PBE run on LiC in Immm, orthorhombic finished: conventional cell volume = 93.98 Å³, number of atoms in the cell = 8, volume per atom = 11.75 Å³
PET-OMat-S (machine-learned potential) run on Hf6AlSn in Pm-3, cubic finished: unit cell volume = 169.9 Å³, number of atoms in the cell = 8
r²SCAN run on CaAgBi in P63mc finished: volume of the conventional unit cell = 159.7 Å³, number of formula units Z = 2
PBEsol run on PbSiGe6 in I-4, tetragonal finished: unit cell volume = 389.6 Å³, number of formula units Z = 2
r²SCAN run on CrF2 in P21/c, monoclinic finished: unit cell volume (6 atoms) = 78.18 Å³
r²SCAN run on Pd16CdSi15 in Cm, monoclinic finished: volume of the unit cell = 957.4 Å³, number of formula units Z = 2
r2SCAN+rVV10 run on C2H6Te2 in P212121 finished: unit cell volume (40 atoms) = 565.5 Å³
LDA run on SrAu2Ge2 in I4/mmm, tetragonal finished: unit cell volume = 203.3 Å³, number of formula units Z = 2